Crystal	Symmetry	System	observed	Functional	Remark	Result
La2Rh3AuAs4	P-4m2, No. 115	-	-	DFT-r2SCAN	-	plasma frequency ωp 3.60 eV; rms electron group velocity at EF 4.39 ×10⁵ m/s; electrical resistivity times electron MFP 17.8 ×10⁻¹⁶ Ω m²; ħω_p,min 2.56 eV; max. plasma freq. 4.02 eV; ρλ product along the best axis 14.5 ×10⁻¹⁶ Ω m²
zinc-blende cadmium(II) telluride	F-43m, No. 216	vacancy-vacancy pair (V_Cd–V_Cd)	-	DFT-r2SCAN	v_Cd–v_Cd(0) can rearrange into a lower defect; the host may rearrange around v_Cd–v_Cd(0); v_Cd–v_Cd can rearrange into a lower defect	metastable acceptor ionization energy (1-/0) 0.64 eV
hexagonal MoP (10-10)/tetragonal V8N (100) interface	-	-	-	r2SCAN+rVV10	-	work of separation W_sep 5.25 J/m^2; shortest nearest-neighbour distance across the interface 2.24 Å; ΔΦ (MoP relative to V8N) 0.55 eV
sinoite (disilicon dinitride oxide)	-	C-vacancy pair (C_N–V_N)	-	DFT-HSE06	C_N–v_N(+1) can rearrange into a lower defect; C_N–v_N can rearrange into a lower defect; v_N can rearrange into a lower defect	complex binding energy (isolated defects minus complex) for C_N× + V_N• -> (C_N–V_N)• 0.22 eV
LuPt2Si2	I4/mmm, No. 139	-	-	DFT-PBEsol	-	lowest zone-center optical phonon frequency (negative if imaginary) 49.33 cm⁻¹
MgCoBO4	Pnma, No. 62	Co self-interstitial	-	r2SCAN with HSE06 band edges	-	N_unpaired (q = +3) 0.00; N_unpaired (q = +2) 3; N_unpaired (q = 0) 5; N_unpaired (q = -1) 4
ordered CdTe0.75S0.25	Pmn2_1, No. 31	Te vacancy, 2a site at (0, 0.16, 0.62)	-	DFT-HSE06	further charges may be stable	transition level ε(0/2+) measured from the VBM 1.08 eV; transition level ε(0/2+) measured down from the CBM 0.56 eV
V4Mo2Cr3	P-3m1, No. 164	-	-	DFT-r2SCAN	-	unscreened plasma energy of the conduction electrons 4.36 eV; lowest principal unscreened plasma frequency 4.19 eV; lowest plasmon energy 10.63 eV; percentage of solar radiation absorbed by an opaque slab 37 %; luminous transmittance of a 10 nm thick film 13 %; hyperbolic bandwidth 0.00 eV
Sc8As3NS3	R-3m, No. 166	-	-	DFT-r2SCAN	-	scandium 3d density of states at the Fermi energy per eV per scandium atom 0.90; arsenic 4s density of states at the Fermi energy per eV per arsenic atom 0.004; arsenic 4p density of states at the Fermi energy per eV per arsenic atom 0.099; nitrogen 2p density of states at the Fermi energy per eV per nitrogen atom 0.024; sulfur 3p density of states at the Fermi energy per eV per sulfur atom 0.065
MoBe22	Fd-3m, No. 227	-	-	DFT-r2SCAN	-	interband contribution to ε2 at 3 eV 16; interband contribution to ε2 at 5 eV 11
2H-aluminum monophosphide	-	-	AlP (phase not stated): band gap = 2.5 eV (at 0 or 4 K)	DFT-HSE06	-	calculated bandgap energy 2.7 eV
MgCdSe2	Cm	at 300 K	-	r2SCAN+rVV10	-	κph 5.0 W m⁻¹ K⁻¹; lattice thermal conductivity κl in the absence of isotopic disorder 5.1 W m⁻¹ K⁻¹; lattice thermal conductivity at a grain size of 100 nm 2.6 W m⁻¹ K⁻¹; thermal diffusivity due to phonons 3.5 mm²/s; constant-volume heat capacity 1.43 MJ/(m³ K); specific-heat-weighted anharmonic phonon linewidth in percent of frequency 1.3
CoPt	C2/m, No. 12	-	-	DFT-r2SCAN	-	C44 72.8 GPa; C55 74.2 GPa; C66 35.2 GPa; C15 41.9 GPa; C25 -13.1 GPa; C35 -21.8 GPa
AgMg2InSe4	Cm, No. 8	(010) face, outermost layer AgMg2InSe4, subsurface AgMg2InSe4, from the bulk band edges	-	DFT-HSE06	-	surface ionization potential 5.8 eV
La8IrAg2	C2/m	-	-	DFT-r2SCAN	-	absorption cross section per unit volume of a small sphere in water from 400 to 700 nm 19 μm²/μm³; absorption cross section per unit volume of a small sphere in water from 700 to 1350 nm 3.7 μm²/μm³
CaMg14CoO16	P4/mmm, No. 123	300 K	-	r2SCAN+U	-	κph 21 W m⁻¹ K⁻¹; lattice thermal conductivity κl in the absence of isotopic disorder 21 W m⁻¹ K⁻¹; lattice thermal conductivity at a grain size of 100 nm 9.8 W m⁻¹ K⁻¹; thermal diffusivity due to phonons 6.4 mm²/s; constant-volume heat capacity 3.25 MJ/(m³ K); specific-heat-weighted anharmonic phonon linewidth in percent of frequency 1.0